| formula | space group | theory | average electron effective mass [m0] |
|---|---|---|---|
| CaBF₅ | C2/c | r²SCAN | 0.67 |